Q: What does DFT (PBEsol) give for Ga₆PNSb₄ in C222?
A: The calculated Vickers hardness (empirical relation) is 4.319 GPa, the speed of sound (longitudinal, polycrystalline) is 4.290 km s⁻¹, the transverse elastic wave velocity in the polycrystal is 2.261 km s⁻¹ and the θD^el is 262.7 K.